GeBi2Sb2S7 in P-3m1 by DFT-LDA => unit cell volume (12 atoms) 272.2 Å³
YAlTe3 in R3m by rev-vdW-DF2 => volume of the conventional unit cell (hexagonal axes, 15 atoms) 494.9 Å³
ZrTe2S6 in C2/m by rVV10 => volume of the conventional unit cell (18 atoms) 450.2 Å³
Cs2LiInF6 in P-3m1 by PET-OMAD-S (machine-learned potential) => unit cell volume (Z = 1) 182.6 Å³
Zn7S6Se in R3m by SevenNet-l3i5 (machine-learned potential) => conventional cell volume (hexagonal axes) 870.1 Å³, number of atoms in the cell 42, volume per atom 20.72 Å³
In3Al3P5Sb in P3m1 by GFN1-xTB (tight binding) => volume of the conventional unit cell 290.9 Å³, number of formula units Z 1, volume per atom 24.24 Å³
MgHgSe2 in R3m by DFT (PBE) => cell volume (hexagonal axes) 345.3 Å³, number of formula units Z 3
IrIn2 in I4/mcm by HSE06 hybrid DFT => unit cell volume 241.9 Å³, number of atoms in the cell 12
LiTlIn2C2 in P-6m2 by r2SCAN meta-GGA => unit cell volume (6 atoms) 110.1 Å³
YAlSi in I41md by r2SCAN meta-GGA => unit cell volume 243.5 Å³, number of formula units Z 4, volume per atom 20.29 Å³
SnIn2GeN4 in I-42m by AM05 => unit cell volume 246.7 Å³, number of formula units Z 2, volume per atom 15.42 Å³
β-Ga2Se3 in Cc by DFT (PBEsol) => cell volume V 489.0 Å³, number of formula units Z 4, volume per atom 24.45 Å³
CsHSO4·H2O in P21 by r2SCAN+rVV10 => unit-cell volume (Z = 2) 257.0 Å³, volume per atom 12.85 Å³
zinc-blende ZnS in F-43m by PET-OMat-S (machine-learned potential) => cell volume V 161.6 Å³, number of formula units Z 4
La2YScO6 in P-6m2 by MS2 => unit cell volume 195.3 Å³, number of formula units Z 1
ZrPtSi2 in Cmcm by MACE-MPA-0 (machine-learned potential) => volume of the unit cell 265.3 Å³, number of atoms in the cell 16
NbWAl in I4mm by rev-vdW-DF2 => unit cell volume (Z = 2) 99.26 Å³
La2Ni3Ge5 in Ibam by r2SCAN meta-GGA => unit cell volume 706.0 Å³, number of formula units Z 4
Sr2HfNbO6 in P4/mmm by MACE-MPA-0 (machine-learned potential) => volume of the conventional unit cell (10 atoms) 139.3 Å³
ScTiRu in P-62m by DFT (PBEsol) => conventional cell volume (Z = 3) 155.5 Å³
MgNi4B4 in P42/n by r2SCAN meta-GGA => cell volume V (18 atoms) 177.3 Å³
Na3BiS4 in I-43m by PET-MAD-S 1.6+D3(BJ) (machine-learned potential) => volume of the conventional unit cell 361.6 Å³, number of atoms in the cell 16, volume per atom 22.60 Å³
Mg2CdP2 in P-4m2 by DFT (PBEsol) => conventional cell volume (5 atoms) 96.86 Å³
Zr4TiN5 in I4/m by r2SCAN meta-GGA => volume of the conventional unit cell 232.2 Å³, number of atoms in the cell 20